Calculations on zinc-blende GaAs in F-43m with GFN1-xTB (tight binding) yield a cell volume (8 atoms) of 192.7 Å³.
With DFT-PBEsol, we obtain for CoPdNi6 in P-6m2 a cell volume of 88.11 Å³ and a number of atoms in the cell of 8.
With r2SCAN+rVV10, we obtain for RbSrCl3 in Pnma a cell volume of 652.4 Å³, a number of formula units Z of 4 and a volume per atom of 32.62 Å³.
Calculations on Lu6TaO12 in R-3 with DFT-r2SCAN yield a cell volume (hexagonal axes) of 732.0 Å³ and a number of atoms in the cell of 57.
Calculations on BaIrAl4 in Pmma with HISS yield a cell volume (Z = 2) of 254.3 Å³.
With PBE+D3(BJ), we obtain for BiSb3Se2Te4 in Pm a cell volume (Z = 1) of 302.6 Å³ and a volume per atom of 30.26 Å³.
Calculations on Nd3Sb2Se in Immm with r2SCAN+rVV10 yield a cell volume (12 atoms) of 364.2 Å³ and a volume per atom of 30.35 Å³.
With DFT-r2SCAN, we obtain for Pd2InTi in P4/mmm a cell volume (4 atoms) of 66.81 Å³ and a volume per atom of 16.70 Å³.
With DFT-PBEsol, we obtain for AsGa2AlN4 in P-42m a cell volume (Z = 1) of 96.71 Å³.
Calculations on CoNb3Se6 in P6322 with DFT-r2SCAN yield a cell volume of 399.6 Å³ and a number of formula units Z of 2.
Calculations on quartz-type GeO2 with DFT-PBE yield a cell volume of 129.6 Å³ and a number of formula units Z of 3.
Calculations on TlH2I3 in C2/c with r2SCAN+rVV10 yield a cell volume of 744.0 Å³ and a number of formula units Z of 4.